Calculated properties

| Formula | Symmetry | Theory | Longitudinal modulus CL as entered in AMSET [GPa] |
|---|---|---|---|
| Zn2SnSiAs4 | I-4, no. 82 | strained cells' stresses (r2SCAN) | 123 |
| InGaTe2 (indium gallium telluride) | Cm, no. 8 | strained cells' stresses (r2SCAN+rVV10) | 40 |
| Hg2BeTe3 (mercury beryllium telluride) | Cmc2_1, no. 36 | strained cells' stresses (r2SCAN+rVV10) | 75 |
| HgZnSeS | R3m | strained cells' stresses (r2SCAN) | 89 |